Computed values

Formula & Space group & Functional & Remark & Result \\
\hline
NiAuPd3Al & P-6m2 & r²SCAN & - & unit cell volume 89.08 Å³; number of formula units Z 1 \\
Co3Se2S & Cmme & r²SCAN & - & unit cell volume (24 atoms) 441.8 Å³ \\
Pb4Hf2Sb2O13 & Imm2 & PBEsol & - & unit cell volume (Z = 2) 600.9 Å³ \\
BaMn2P2 & I4/mmm & HSE06+D3 & - & unit cell volume (10 atoms) 209.2 Å³; volume per atom 20.92 Å³ \\
Na2Cu2TeSe & P-6m2 & r²SCAN & - & unit cell volume 131.5 Å³; number of atoms in the cell 6; volume per atom 21.92 Å³ \\
Ti3SnC4 & P-43m & PET-OMat-S (machine-learned potential) & - & unit cell volume 112.8 Å³; number of formula units Z 1; volume per atom 14.10 Å³ \\
CsMg2Cd2As3 & P-4m2 & PBEsol & - & unit cell volume 212.3 Å³; number of formula units Z 1 \\
KSnAs & P63mc & r²SCAN & - & unit cell volume (Z = 2) 190.0 Å³ \\
U3Ru4Al12 & P63/mmc & r²SCAN & - & unit cell volume 635.4 Å³; number of atoms in the cell 38 \\
Al4PAsSb2 & P3m1 & LDA & - & unit cell volume 199.3 Å³; number of atoms in the cell 8 \\
InZrCu4 & F-43m & HSE06 & - & unit cell volume (Z = 4) 357.1 Å³ \\
SnSiGe2O8 & P2 & PBEsol & - & unit cell volume 113.9 Å³; number of formula units Z 1 \\
WMoS2Se2 & Cm & PET-MAD-S 1.6+D3(BJ) (machine-learned potential) & - & unit cell volume (12 atoms) 230.1 Å³; volume per atom 19.17 Å³ \\
SrAg2GaSn & Imm2 & PET-MAD-S 1.6 (machine-learned potential) & - & unit cell volume 234.2 Å³; number of atoms in the cell 10 \\
CeAu2Cd & Fm-3m & PET-OMat-S (machine-learned potential) & - & unit cell volume (Z = 4) 358.7 Å³; volume per atom 22.42 Å³ \\
Sc3CdIr4Rh4Al4 & P-43m & r²SCAN & - & unit cell volume (16 atoms) 238.6 Å³ \\
KCaBiBr6 & P-31c & r2SCAN+rVV10 & - & unit cell volume 649.4 Å³; number of atoms in the cell 18; volume per atom 36.08 Å³ \\
TiPt8 & I4/mmm & EAM (force field) & - & unit cell volume (18 atoms) 274.2 Å³ \\
D019 Ti3Ga & - & optB88-vdW & - & unit cell volume (Z = 2) 128.8 Å³; volume per atom 16.10 Å³ \\
Bi14WO24 & I4/m & r²SCAN & - & unit cell volume 1276 Å³; number of formula units Z 2; volume per atom 16.36 Å³ \\
Sm2MnTiO6 & P21/c & r2SCAN+U & - & unit cell volume (Z = 2) 243.4 Å³ \\
CsCaInBr6 & P312 & r2SCAN+D4 & - & unit cell volume 363.0 Å³; number of formula units Z 1; volume per atom 40.33 Å³ \\
GaZn & P4/mmm & PBE & - & unit cell volume (Z = 1) 35.05 Å³ \\
HfTa2SiC4 & P3m1 & HISS & - & unit cell volume 106.9 Å³; number of formula units Z 1 \\
Li2Mg2TlGaO6 & C2 & MACE-MPA-0 (machine-learned potential) & - & unit cell volume (24 atoms) 247.0 Å³ \\
SbNTe & P21/c & optB88-vdW & doubtful: the cell isn't fully relaxed & unit cell volume 414.8 Å³; number of formula units Z 4; volume per atom 34.57 Å³ \\
Au7PS6 & P213 & r²SCAN & - & unit cell volume (56 atoms) 1348 Å³; volume per atom 24.07 Å³ \\
Pb4SeS2Te & Pmmm & optB88-vdW & - & unit cell volume 248.8 Å³; number of formula units Z 1; volume per atom 31.10 Å³ \\
LaNi9Ge2 & I41/amd & r²SCAN & - & unit cell volume (Z = 4) 613.4 Å³ \\
scheelite-type lanthanum arsenate & - & r²SCAN & - & unit cell volume (Z = 4) 319.9 Å³ \\
YbFe2 & P63/mmc & r²SCAN & - & unit cell volume (12 atoms) 202.2 Å³ \\
chalcopyrite cadmium silicon arsenide & - & LAK & - & unit cell volume (Z = 4) 400.8 Å³ \\